HSE06 + SOC gives Cd2Si2As3P [C2] a undoped conductivity over relaxation time (best conducting, 900 K) of 0.00012 ×10¹⁸ per Ω m s, a undoped conductivity over relaxation time (second, 900 K) of 0.00011 ×10¹⁸ per Ω m s and a undoped conductivity over relaxation time (third, 900 K) of 8.9e-05 ×10¹⁸ per Ω m s.
r2SCAN gives Er4Rh7Sb6 [Im-3m, No. 229] an interband ε2 (3 eV) of 12 and an interband ε2 (5 eV) of 9.1.
diffusion Monte Carlo on cohesion (with LDA's fixed nodes) predicts that paraelectric antimony sulfide iodide [Pnma, No. 62] has a cohesive energy by diffusion Monte Carlo of 2.631 eV per atom.
r2SCAN predicts that BaSrMgZn [F-43m] has a wavelength (dip in reflectance) of 450 nm and a reflectance (dip in reflectance) of 49 %.